First-principles data

V<sub>3</sub>CaO<sub>8</sub> (C2/m, No. 12), O 1s level, reference: IrO2, in space group 136 by r²SCAN -> ΔBE (initial-state contribution) -1.78 eV
TiAl<sub>3</sub>N<sub>4</sub> (Pm-3m, No. 221), Ti 2p level, reference: titanium, in space group 194 by r²SCAN -> ΔBE (initial-state contribution) 0.87 eV
FeCu<sub>4</sub>Ge<sub>2</sub>S<sub>7</sub> (C2, No. 5), Fe 2p level, reference: LaFePO, in space group 129 by r²SCAN -> ΔBE (initial-state contribution) 0.38 eV